At the r2SCAN level, Ba3Rh5In [P-3m1] shows a net magnetization of 0.00 Bohr magnetons per atom. At the r2SCAN+U level, BaCeYb2O5 [Cmc21] (remark: the magnetic order is undecided) shows a net magnetization of 0.00 Bohr magnetons per atom. According to r2SCAN+rVV10, Na4BaTe2 [R-3m] has a lowest of the three principal plasma energies of 0.24 eV, an integrated solar absorptance A_sol of an optically flat surface of 68 %, a plasmonic quality factor −ε1/ε2 at 1550 nm of 1.66, a reflectivity R(λ = 1550 nm) of 64 %, a visible light transmittance of a film 10 nm thick of 60 % and a polarization-dependent reflectance difference (1550 nm) of 59 points. At the PBEsol level, PtAgIr3 [R3m] shows a calculated bandgap energy of 0.00 eV. At the r2SCAN level, Li2CePt2As2 [R-3m] shows an average volume per atom of 17.9 A^3/atom. At the r2SCAN level, Tb2Pd2In [Immm] shows a ρ of 9.72 g cm⁻³, a ΔE vs. competing phases of 55 meV/atom and a DOS(EF) of 0.58 per eV per atom. At the r2SCAN level, ZrTcAs [P-62m] shows a ρ of 8.78 g cm⁻³, a ΔE vs. competing phases of 11 meV/atom, a cohesive energy of the solid of 5.83 eV per atom and a DOS(EF) of 0.62 per eV per atom. At the PBEsol level, Ba2NCl [R-3m] shows a lowest ω_opt(Γ) (< 0 if imaginary) of 67.16 1/cm.